Calculated properties

When the barium copper hafnium sulfide Ba$_{2}$Cu$_{2}$HfS$_{5}$ (space group C2/m) is calculated with r2SCAN, the C$_{v}$(50 K) is 83 J/(mol K), the C$_{v}$(100 K) is 156 J/(mol K), the C$_{v}$(200 K) is 215 J/(mol K), the C$_{v}$(298 K) is 233 J/(mol K), the C$_{v}$(600 K) is 245 J/(mol K) and the C$_{v}$(1000 K) is 248 J/(mol K).
When half-Heusler ZrPdPb is calculated with r2SCAN, the C$_{v}$(50 K) is 27.3 J/(mol K), the C$_{v}$(100 K) is 54.3 J/(mol K), the C$_{v}$(200 K) is 68.7 J/(mol K), the C$_{v}$(298 K) is 72.0 J/(mol K), the C$_{v}$(600 K) is 74.1 J/(mol K) and the C$_{v}$(1000 K) is 74.7 J/(mol K).
We ran r2SCAN on Cs4Zn3F10 (space group Cmce) and found that its C$_{v}$(50 K) is 139 J/(mol K), its C$_{v}$(100 K) is 253 J/(mol K), its C$_{v}$(200 K) is 354 J/(mol K), its C$_{v}$(298 K) is 388 J/(mol K), its C$_{v}$(600 K) is 415 J/(mol K) and its C$_{v}$(1000 K) is 420 J/(mol K).
When the zinc scandium gallium oxide ZnScGaO$_{4}$ (space group R3m) is calculated with r2SCAN, the C$_{v}$(50 K) is 16.1 J/(mol K), the C$_{v}$(100 K) is 49.7 J/(mol K), the C$_{v}$(200 K) is 104.3 J/(mol K), the C$_{v}$(298 K) is 133.7 J/(mol K), the C$_{v}$(600 K) is 162.4 J/(mol K) and the C$_{v}$(1000 K) is 170.1 J/(mol K).
We ran r2SCAN+rVV10 on KAlSiS$_{4}$ (space group I$\bar{4}$) and found that its C$_{v}$(50 K) is 39.9 J/(mol K), its C$_{v}$(100 K) is 80.5 J/(mol K), its C$_{v}$(200 K) is 127.4 J/(mol K), its C$_{v}$(298 K) is 148.4 J/(mol K), its C$_{v}$(600 K) is 167.3 J/(mol K) and its C$_{v}$(1000 K) is 171.5 J/(mol K).
When FeAs$_{2}$O$_{6}$ (space group C2/m) is calculated with r2SCAN+U, the C$_{v}$(50 K) is 14.4 J/(mol K), the C$_{v}$(100 K) is 48.6 J/(mol K), the C$_{v}$(200 K) is 111.6 J/(mol K), the C$_{v}$(298 K) is 153.9 J/(mol K), the C$_{v}$(600 K) is 201.6 J/(mol K) and the C$_{v}$(1000 K) is 216.0 J/(mol K).
We ran r2SCAN on the potassium sodium titanium oxide KNaTiO$_{3}$ (space group C2/c) and found that its C$_{v}$(50 K) is 22.2 J/(mol K), its C$_{v}$(100 K) is 57.6 J/(mol K), its C$_{v}$(200 K) is 99.0 J/(mol K), its C$_{v}$(298 K) is 119.4 J/(mol K), its C$_{v}$(600 K) is 140.4 J/(mol K) and its C$_{v}$(1000 K) is 145.8 J/(mol K).
We ran r2SCAN on the mercury chromium sulfide HgCr$_{2}$S$_{4}$ (space group Fd$\bar{3}$m) and found that its C$_{v}$(50 K) is 33.6 J/(mol K), its C$_{v}$(100 K) is 79.8 J/(mol K), its C$_{v}$(200 K) is 135.8 J/(mol K), its C$_{v}$(298 K) is 155.4 J/(mol K), its C$_{v}$(600 K) is 169.4 J/(mol K) and its C$_{v}$(1000 K) is 172.9 J/(mol K).
When the cadmium beryllium telluride CdBe$_{4}$Te$_{5}$ (space group I$\bar{4}$m2) is calculated with r2SCAN+rVV10, the C$_{v}$(50 K) is 75 J/(mol K), the C$_{v}$(100 K) is 129 J/(mol K), the C$_{v}$(200 K) is 188 J/(mol K), the C$_{v}$(298 K) is 216 J/(mol K), the C$_{v}$(600 K) is 240 J/(mol K) and the C$_{v}$(1000 K) is 246 J/(mol K).
When the aluminum bismuth phosphide Al$_{2}$BiP (space group I$\bar{4}$2d) is calculated with r2SCAN+rVV10, the C$_{v}$(50 K) is 24.4 J/(mol K), the C$_{v}$(100 K) is 47.2 J/(mol K), the C$_{v}$(200 K) is 76.4 J/(mol K), the C$_{v}$(298 K) is 87.6 J/(mol K), the C$_{v}$(600 K) is 96.4 J/(mol K) and the C$_{v}$(1000 K) is 98.4 J/(mol K).
When Lu5Y3O12 (space group I212121) is calculated with r2SCAN, the C$_{v}$(50 K) is 66 J/(mol K), the C$_{v}$(100 K) is 170 J/(mol K), the C$_{v}$(200 K) is 328 J/(mol K), the C$_{v}$(298 K) is 402 J/(mol K), the C$_{v}$(600 K) is 470 J/(mol K) and the C$_{v}$(1000 K) is 488 J/(mol K).
We ran r2SCAN on intermetallic MgTiRhAl (space group F$\bar{4}$3m) and found that its C$_{v}$(50 K) is 14.8 J/(mol K), its C$_{v}$(100 K) is 45.2 J/(mol K), its C$_{v}$(200 K) is 77.2 J/(mol K), its C$_{v}$(298 K) is 88.4 J/(mol K), its C$_{v}$(600 K) is 96.8 J/(mol K) and its C$_{v}$(1000 K) is 98.8 J/(mol K).
We ran r2SCAN on CsIOF$_{4}$ (space group Pnma) and found that its C$_{v}$(50 K) is 64.4 J/(mol K), its C$_{v}$(100 K) is 97.3 J/(mol K), its C$_{v}$(200 K) is 133.0 J/(mol K), its C$_{v}$(298 K) is 149.8 J/(mol K), its C$_{v}$(600 K) is 166.6 J/(mol K) and its C$_{v}$(1000 K) is 171.5 J/(mol K).
When the barium yttrium silver telluride BaYAgTe$_{3}$ (space group Cmcm) is calculated with r2SCAN+rVV10, the C$_{v}$(50 K) is 83.4 J/(mol K), the C$_{v}$(100 K) is 126.0 J/(mol K), the C$_{v}$(200 K) is 142.8 J/(mol K), the C$_{v}$(298 K) is 146.4 J/(mol K), the C$_{v}$(600 K) is 148.8 J/(mol K) and the C$_{v}$(1000 K) is 149.4 J/(mol K).
We ran r2SCAN on orthorhombic perovskite NaMgH$_{3}$ and found that its C$_{v}$(50 K) is 11.0 J/(mol K), its C$_{v}$(100 K) is 30.0 J/(mol K), its C$_{v}$(200 K) is 52.0 J/(mol K), its C$_{v}$(298 K) is 69.0 J/(mol K), its C$_{v}$(600 K) is 99.5 J/(mol K) and its C$_{v}$(1000 K) is 114.0 J/(mol K).
We ran r2SCAN on CaB2S4 (space group Pbcn) and found that its C$_{v}$(50 K) is 37.1 J/(mol K), its C$_{v}$(100 K) is 73.5 J/(mol K), its C$_{v}$(200 K) is 112.7 J/(mol K), its C$_{v}$(298 K) is 133.7 J/(mol K), its C$_{v}$(600 K) is 159.6 J/(mol K) and its C$_{v}$(1000 K) is 168.7 J/(mol K).
We ran r2SCAN on intermetallic YPt$_{4}$In$_{4}$ (space group P6$_{3}$/mmc) and found that its C$_{v}$(50 K) is 107.1 J/(mol K), its C$_{v}$(100 K) is 178.2 J/(mol K), its C$_{v}$(200 K) is 210.6 J/(mol K), its C$_{v}$(298 K) is 218.7 J/(mol K), its C$_{v}$(600 K) is 223.2 J/(mol K) and its C$_{v}$(1000 K) is 224.1 J/(mol K).
We ran r2SCAN+rVV10 on the potassium lead bromide KPb$_{2}$Br$_{5}$ (space group I4/mcm) and found that its C$_{v}$(50 K) is 128.8 J/(mol K), its C$_{v}$(100 K) is 176.0 J/(mol K), its C$_{v}$(200 K) is 192.8 J/(mol K), its C$_{v}$(298 K) is 196.8 J/(mol K), its C$_{v}$(600 K) is 199.2 J/(mol K) and its C$_{v}$(1000 K) is 199.2 J/(mol K).
We ran r2SCAN on Ba2LaO3 (space group Immm) and found that its C$_{v}$(50 K) is 42.6 J/(mol K), its C$_{v}$(100 K) is 88.8 J/(mol K), its C$_{v}$(200 K) is 127.2 J/(mol K), its C$_{v}$(298 K) is 138.6 J/(mol K), its C$_{v}$(600 K) is 147.0 J/(mol K) and its C$_{v}$(1000 K) is 148.8 J/(mol K).
When the vanadium germanide VGe$_{2}$ (space group P6$_{2}$22) is calculated with r2SCAN, the C$_{v}$(50 K) is 13.2 J/(mol K), the C$_{v}$(100 K) is 41.1 J/(mol K), the C$_{v}$(200 K) is 63.3 J/(mol K), the C$_{v}$(298 K) is 69.3 J/(mol K), the C$_{v}$(600 K) is 73.5 J/(mol K) and the C$_{v}$(1000 K) is 74.4 J/(mol K).
When LaO(O$_{2}$) (space group Cmcm) is calculated with r2SCAN, the C$_{v}$(50 K) is 16.4 J/(mol K), the C$_{v}$(100 K) is 40.8 J/(mol K), the C$_{v}$(200 K) is 69.2 J/(mol K), the C$_{v}$(298 K) is 80.8 J/(mol K), the C$_{v}$(600 K) is 93.2 J/(mol K) and the C$_{v}$(1000 K) is 97.2 J/(mol K).
We ran r2SCAN on the manganese iron silicide Mn$_{3}$Fe$_{3}$Si$_{2}$ (space group R3m) and found that its C$_{v}$(50 K) is 26.4 J/(mol K), its C$_{v}$(100 K) is 89.6 J/(mol K), its C$_{v}$(200 K) is 156.0 J/(mol K), its C$_{v}$(298 K) is 177.6 J/(mol K), its C$_{v}$(600 K) is 193.6 J/(mol K) and its C$_{v}$(1000 K) is 197.6 J/(mol K).
We ran r2SCAN on the aluminum iridium oxide Al$_{2}$IrO$_{6}$ (space group P4$_{2}$/mnm) and found that its C$_{v}$(50 K) is 9.0 J/(mol K), its C$_{v}$(100 K) is 36.9 J/(mol K), its C$_{v}$(200 K) is 105.3 J/(mol K), its C$_{v}$(298 K) is 150.3 J/(mol K), its C$_{v}$(600 K) is 200.7 J/(mol K) and its C$_{v}$(1000 K) is 215.1 J/(mol K).
We ran r2SCAN on the barium zinc ruthenium oxide Ba$_{3}$ZnRu$_{2}$O$_{9}$ (space group P$\bar{3}$m1) and found that its C$_{v}$(50 K) is 57 J/(mol K), its C$_{v}$(100 K) is 147 J/(mol K), its C$_{v}$(200 K) is 258 J/(mol K), its C$_{v}$(298 K) is 308 J/(mol K), its C$_{v}$(600 K) is 354 J/(mol K) and its C$_{v}$(1000 K) is 366 J/(mol K).